Simulation summary

With r²SCAN with spin–orbit coupling, we obtain for ThBa3Se7 (space group Imm2, no. 44) (remark: The undoped crystal's own electrons and holes change the coefficient by 10 μV/K or more up to 10¹⁹ per cm³ at 900 K, and the second set's often at heavier doping and lower temperature too. Those values hang on the gap, and on giving electrons and holes the same relaxation time. r2SCAN usually makes a gap too narrow. HSE06 gives these bands a gap of 1.72 eV) an intrinsic a-axis thermopower at 600 K of -990 uV/K, an intrinsic a-axis thermopower at 900 K of -711 uV/K, a Seebeck tensor component Sbb at 600 K without doping of 1188 uV/K, a Seebeck tensor component Sbb at 900 K without doping of 855 uV/K, an undoped c-axis Seebeck coefficient at 600 K of -851 uV/K and an undoped c-axis Seebeck coefficient at 900 K of -541 uV/K.
Calculations on HgAsP (space group P3m1, no. 156) with r²SCAN with spin–orbit coupling (remark: The undoped crystal's own electrons and holes change the coefficient by 10 μV/K or more up to 10¹⁹ per cm³ at 600 K and up to 10¹⁹ at 900 K, and the second set's often at heavier doping and lower temperature too. Those values, of which some even have their sign reversed, hang on the gap, and on giving electrons and holes the same relaxation time. r2SCAN usually makes a gap too narrow. HSE06 gives these bands a gap of 0.61 eV) yield an intrinsic a-axis thermopower at 300 K of -841 uV/K, an intrinsic a-axis thermopower at 600 K of -490 uV/K, an intrinsic a-axis thermopower at 900 K of -369 uV/K, an undoped c-axis Seebeck coefficient at 300 K of 540 uV/K, an undoped c-axis Seebeck coefficient at 600 K of 291 uV/K and an undoped c-axis Seebeck coefficient at 900 K of 197 uV/K.